Computed values

formula & symmetry & functional & result \\
\hline
Er$_2$Co$_3$Si$_5$ & C2/c & r²SCAN & net moment of the non-4f electrons 0.66 μB per formula unit; magnetic polarization J with 4f moments omitted 0.053 T; P(E$_F$) in % without 4f magnetic moments -2 \\
Nd3Ti3O8Se2 & P21/m & r²SCAN+U & net moment of the non-4f electrons 0.00 μB per formula unit \\